| compound | symmetry | method | remark | result |
|---|---|---|---|---|
| Ga$_{3}$Rh$_{4}$Ge | P4/mmm | r2SCAN | - | volume of the conventional unit cell (8 atoms) 109.7 Å³ |
| Ga2Ge3Bi5 | Pm | r²SCAN+rVV10 | - | conventional cell volume (80 atoms) 2430 Å³ |
| Sn$_{5}$In$_{2}$Ni$_{9}$Cs | P$\bar{6}$m2 | r²SCAN+rVV10 | - | unit-cell volume 326.9 Å³; number of formula units Z 1 |
| MoNbSeTe$_{3}$ | P3m1 | rVV10 | - | cell volume (6 atoms) 156.6 Å³ |
| HfRb$_{4}$S$_{4}$ | P$\bar{4}$2$_{1}$c | PBE | - | unit cell volume (Z = 2) 644.9 Å³; volume per atom 35.83 Å³ |
| ZnAl2Se4 | Fd-3m | r2SCAN | - | unit cell volume 1188 Å³; number of atoms in the cell 56; volume per atom 21.22 Å³ |
| half-Heusler BiNiEr | - | HSEsol | - | cell volume (Z = 4) 253.6 Å³ |
| CSi$_{7}$ | R3 | PBE | - | volume of the unit cell (hexagonal axes) 388.5 Å³; number of formula units Z 3 |
| Ga$_{2}$Co$_{3}$Ge | Cmmm | LDA | - | cell volume (12 atoms) 135.5 Å³ |
| Ga$_{2}$La$_{2}$PbBaO$_{8}$ | P2$_{1}$ | r2SCAN | - | cell volume (28 atoms) 431.5 Å³ |
| PtNi7 | P-6m2 | HSE06 | doubtful: the cell isn't fully relaxed | unit-cell volume (8 atoms) 96.85 Å³ |
| Rb$_{6}$OSe$_{2}$ | P$\bar{3}$m1 | HSE06 | - | unit cell volume 302.5 Å³; number of atoms in the cell 9 |
| WSTe | R3m | PBE+D3(BJ) | - | volume of the conventional unit cell (hexagonal axes) 180.1 Å³; number of atoms in the cell 9; volume per atom 20.01 Å³ |
| ordered Ta$_{0.5}$Nb$_{0.5}$AsSe | C2/c | TM | - | cell volume V (24 atoms) 444.4 Å³; volume per atom 18.52 Å³ |
| ordered In$_{0.5}$Al$_{0.5}$P$_{0.75}$As$_{0.25}$ | Cmm2 | MACE-MPA-0 (machine-learned potential) | - | unit cell volume (16 atoms) 385.4 Å³ |
| PtZrBa$_{2}$O$_{6}$ | Fm$\bar{3}$m | r²SCAN-L | - | volume of the unit cell 558.9 Å³; number of formula units Z 4 |